DFT results

Task: estimate the r2SCAN result for the (1 0 0) face of Fe6CoRh5 (space group Immm, orthorhombic).
Answer: surface energy σ 2.1 J/m²

Q: What does r2SCAN+rVV10 shifted to the HSE06 gap give for C6H14Cl5MoN2O2 (space group P-1)?
A: The refractive index at 589 nm for light polarized at 26° to a is 1.75, the refractive index (589 nm, 52° from c) is 1.79 and the n(589 nm) at 37° from the b axis is 1.86.

Q: What does r2SCAN give for MgZn4Ge (space group F-43m, cubic)?
A: The volume is 16 Å3/atom.

Task: estimate the r2SCAN result for ScTl3 (space group Pm-3m, cubic).
Answer: enthalpy of formation -0.1 eV/atom

Task: estimate the BLYP result for AuSnSb (space group P213, cubic) (remark: doubtful).
Answer: electronic DOS in a window of about ±0.4 eV centered on the Fermi energy 0.429 states/eV per atom

Task: estimate the HSEsol result for the (11-20) face of KTlI2 (space group R-3m, rhombohedral) (9.8 Å thick layer).
Answer: surface IP 5.8 eV

Q: What does r2SCAN give for nickel carbide (Ni3C) (space group P6322, hexagonal)?
A: The volume is 10 Å3/atom.

Q: What does r2SCAN give for Ta2Nb (space group I4/mmm)?
A: The reflectance dip wavelength is 570 nm and the dip reflectivity R_dip is 40 %.

Q: What does PET-OMat-S (machine-learned potential) give for Hf4InGaN2 (space group P-6m2, hexagonal)?
A: The G_VRH is 85.83 GPa, the Young's modulus (Voigt–Reuss–Hill average) is 215.5 GPa, the single-crystal elastic constant C11 is 258.8 GPa, the single-crystal elastic constant C12 is 82.54 GPa, the single-crystal elastic constant C13 is 103.1 GPa and the single-crystal elastic constant C33 is 227.8 GPa.

Q: What does r2SCAN give for Ni3AlSi2 (space group P-3m1, trigonal)?
A: The width of the hyperbolic frequency range is 0.00 eV and the average interband ε₂ between 800 and 2500 nm is 15.

Q: What does r2SCAN+D3(BJ) give for N_O (site 1 of 2) in KNaWO2F4 (space group P4/nmm, tetragonal) (dopant: N, 12.5%)?
A: The total spin moment per cell is 1 Bohr magnetons and the largest local magnetic moment (spin contribution) is 0.516 Bohr magnetons.

Task: estimate the r2SCAN+rVV10 result for SrZnSb2 (space group P4/nmm, tetragonal).
Answer: partial DOS of Sr 4d states at EF per eV and Sr atom 0.13, partial DOS of Zn 3d states at EF per eV and Zn atom 0.001, partial DOS of Sb 5s states at EF per eV and Sb atom 0.017 and partial DOS of Sb 5p states at EF per eV and Sb atom 0.15